Calculations on Ba2Pd4CuGa3 intermetallic [P-4m2] with r²SCAN yield a closest Pd–Ga contact distance of 2.55 angstrom, a closest Pd–Cu contact distance of 2.60 angstrom and a closest Ba–Cu contact distance of 3.40 angstrom.

With r²SCAN, we obtain for Ca2Ni3CuSi2 (calcium nickel copper silicide) [P3m1] a closest Ni–Si contact distance of 2.31 angstrom, a closest Cu–Si contact distance of 2.37 angstrom and a closest Ca–Ni contact distance of 2.79 angstrom.